Formula; Symmetry; Functional; Reflectance (450 nm) [%]; Reflectance (550 nm) [%]; Reflectance (633 nm) [%]; Reflectance (650 nm) [%]
Ba1 Ga2 Ge2; P-3m1; r2SCAN; 53; 44; 42; 42
Sc2ZrRu3; P4/mmm; r2SCAN; 43; 47; 47; 46
Cl2 Te2 Th1; C2/m; r²SCAN+rVV10; 29; 36; 36; 35
Al1 C1 Co2 Sc1; Cmcm; r2SCAN; 46; 51; 50; 51
Sr2Pt4Si2As; I-4m2; r2SCAN; 39; 50; 53; 53
Ag15 Ga1 Mg4; P4/mmm; r2SCAN; 54; 82; 90; 91
Pd5 Sc4 Sr1; P4/mmm; r2SCAN; 31; 44; 56; 60
Be2 Ni3 Y1; P6/mmm; r2SCAN; 44; 63; 73; 73
Ag1 As4 Cu3 Sr2; P-4m2; r2SCAN; 36; 32; 33; 36
N2 Pt1 Ti3; P63/mmc; r2SCAN; 57; 57; 59; 61
Cr1 Fe1 Ir2; Pmmm; r2SCAN; 63; 64; 66; 66
Cu2 Ge2 Mg1 Y1; P-3m1; r2SCAN; 44; 43; 46; 45
Chevrel phase TmMo6Se8; -; r2SCAN; 43; 45; 45; 44
ZrInAl2; P4/mmm; r2SCAN; 52; 48; 44; 46
Mo1 Ta6; I4/mmm; r2SCAN; 47; 45; 47; 48
La1 Ru1 Sc1; P4/nmm; r2SCAN; 50; 52; 54; 54
Al1 Co2 Ta1; P4/mmm; r2SCAN; 48; 48; 45; 44
Sc2Rh5SnB2; P4/mbm; r2SCAN; 43; 51; 49; 49
CaAgZn2Al2; P-3m1; r2SCAN; 57; 67; 67; 66
In2 Sc3 Se6; C2/m; r²SCAN+rVV10; 39; 33; 31; 31
Co2N; Cmmm; r2SCAN; 57; 59; 61; 60
Al1 Ga4 Zn7; P-3m1; r2SCAN; 86; 83; 86; 86
Cu8 Pd1; I4/mmm; r2SCAN; 57; 64; 71; 72
As2 Au1 Bi1; C2/m; r2SCAN; 54; 56; 54; 55